{"formula": "M'-LuTaO4", "sg": "P2/c", "xc": "MACE-MPA-0 (machine-learned potential)", "remark": "doubtful: it relaxed to a cell whose proportions differ from the given one's by over 8%", "volume of the conventional unit cell [Å³]": 151.5, "number of atoms in the cell": 12, "volume per atom [Å³]": 12.63}
{"formula": "orthorhombic Sm2YMn4Sn4", "sg": "Immm", "xc": "PET-OMat-S (machine-learned potential)", "volume of the conventional unit cell (Z = 2) [Å³]": 495.7}